When monoclinic SrSF6 [C2, #5] is calculated with GGA-PBEsol, the lowest optical phonon at the zone centre (negative if imaginary) is 52.34 cm⁻¹, the mean electronic relative permittivity is 2.365 and the long-wavelength refractive index (mean over directions) is 1.538.
When tetragonal CdNa2SiSe4 [I-4, #82] is calculated with PET-OMat-S+D3(BJ) (machine-learned potential) (remark: doubtful: it relaxed to a cell whose proportions differ from the given one's by over 8%), the lowest optical phonon at the zone centre (negative if imaginary) is 48.75 cm⁻¹.
We ran GGA-PBEsol on rhombohedral In2ScLaO6 [R-3, #148] and found that its lowest optical phonon at the zone centre (negative if imaginary) is 104.7 cm⁻¹, its mean electronic relative permittivity is 4.256, its long-wavelength refractive index (mean over directions) is 2.063 and its birefringence (extraordinary less ordinary index) is -0.096.
We ran r²SCAN on tetragonal HgFeZr2 [P4/mmm, #123] and found that its lowest optical phonon at the zone centre (negative if imaginary) is 90.52 cm⁻¹.
When Ti2Au2C [R-3m] is calculated with MACE-MPA-0 (machine-learned potential), the lowest optical phonon at the zone centre (negative if imaginary) is 41.42 cm⁻¹.
We ran r²SCAN on AuSiAs [R3m] (+1.5% uniaxial strain along [11-20]) and found that its lowest optical phonon at the zone centre (negative if imaginary) is 85.01 cm⁻¹, its mean electronic relative permittivity is 11.09 and its long-wavelength refractive index (mean over directions) is 3.331.
We ran PET-OMat-S (machine-learned potential) on Ti2RhPtAl2 [P-6m2] and found that its lowest optical phonon at the zone centre (negative if imaginary) is 60.84 cm⁻¹.
When tetragonal YPO2F2 [P-4m2, #115] is calculated with GGA-PBEsol, the lowest optical phonon at the zone centre (negative if imaginary) is -550.0 cm⁻¹, the reflectance at 589 nm is 36.12 %, the refractive index at 589 nm is 3.807, the extinction coefficient at 589 nm is 0.856, the refractive index at 193 nm is 2.334 and the extinction coefficient at 193 nm is 0.956.
We ran GGA-PBEsol on orthorhombic AuZnRhSc [Pmmm, #47] and found that its lowest optical phonon at the zone centre (negative if imaginary) is 103.4 cm⁻¹, its electron-phonon coupling constant λ is 0.282 and its electrons' mean free path at 300 K is 9.800 nm.
When trigonal AcF2I [P-3m1, #164] is calculated with r²SCAN+D3(BJ), the lowest optical phonon at the zone centre (negative if imaginary) is 34.58 cm⁻¹.
When monoclinic MoNbSi4 [C2/m, #12] (under 4.5 GPa pressure) is calculated with SevenNet-l3i5 (machine-learned potential), the lowest optical phonon at the zone centre (negative if imaginary) is 165.5 cm⁻¹.
When tetragonal PtLaSiN [P4/nmm, #129] is calculated with GGA-PBEsol, the lowest optical phonon at the zone centre (negative if imaginary) is 73.07 cm⁻¹, the resistivity from phonons at 300 K (in the basal plane) is 38.22 μΩ cm, the resistivity from phonons at 300 K (along c) is 22.80 μΩ cm, the electron-phonon coupling constant λ is 0.334 and the electrons' mean free path at 300 K is 6.893 nm.
We ran PET-OMat-S (machine-learned potential) on InAl2NAs2 [P3m1] and found that its lowest optical phonon at the zone centre (negative if imaginary) is 53.10 cm⁻¹.
When orthorhombic ScGdO3 [Pnma, #62] (+1% uniaxial deformation along [100]) is calculated with r²SCAN, the lowest optical phonon at the zone centre (negative if imaginary) is 83.20 cm⁻¹.
When rhombohedral Al4GaPSb4 [R3m, #160] is calculated with GGA-PBEsol, the lowest optical phonon at the zone centre (negative if imaginary) is 35.67 cm⁻¹.
When cubic Hg3Se2Cl2 [I213, #199] is calculated with GGA-PBEsol, the lowest optical phonon at the zone centre (negative if imaginary) is 18.98 cm⁻¹.
We ran GGA-PBEsol on rhombohedral TlNa2PBr6 [R-3, #148] and found that its lowest optical phonon at the zone centre (negative if imaginary) is 32.20 cm⁻¹, its mean electronic relative permittivity is 4.689 and its long-wavelength refractive index (mean over directions) is 2.165.
When CuGa3Sb2Se2 [P-4m2] is calculated with PET-OMat-S (machine-learned potential), the lowest optical phonon at the zone centre (negative if imaginary) is 43.67 cm⁻¹.
We ran GGA-PBEsol on hexagonal ScRbTe2 [P63/mmc, #194] (ε_biax = +1.6% in the (0001) plane) and found that its lowest optical phonon at the zone centre (negative if imaginary) is 31.79 cm⁻¹, its mean electronic relative permittivity is 8.187 and its long-wavelength refractive index (mean over directions) is 2.861.
We ran GGA-PBEsol on Ti4In2CO [P-3m1] and found that its lowest optical phonon at the zone centre (negative if imaginary) is 66.03 cm⁻¹, its resistivity from phonons at 300 K (in the basal plane) is 42.39 μΩ cm, its resistivity from phonons at 300 K (along c) is 178.6 μΩ cm, its electron-phonon coupling constant λ is 0.536 and its electrons' mean free path at 300 K is 5.129 nm.
We ran r²SCAN on rhombohedral Rb4SeTe [R-3m, #166] (-3.6% biaxial strain in (11-20), no Poisson relaxation) and found that its lowest optical phonon at the zone centre (negative if imaginary) is 31.17 cm⁻¹, its mean electronic relative permittivity is 3.212 and its long-wavelength refractive index (mean over directions) is 1.792.
When Cs2Cd2SSe2 [C2/m] (+2% biaxial strain in the (100) plane) is calculated with DFT-LDA, the lowest optical phonon at the zone centre (negative if imaginary) is 19.99 cm⁻¹.
We ran rVV10 on orthorhombic CH3Cl [Cmc21, #36] (under 3 GPa pressure) and found that its lowest optical phonon at the zone centre (negative if imaginary) is 110.6 cm⁻¹.
When 3R-TaS2 (ε = -3% along [0001], all other strain components zero) is calculated with r²SCAN+D3(BJ), the lowest optical phonon at the zone centre (negative if imaginary) is 235.9 cm⁻¹.